{"compound": "La9Co2Bi9", "space_group": "I4/mmm", "method": "DFT-r2SCAN", "modulus of rigidity [GPa]": 29, "Young's modulus E [GPa]": 75}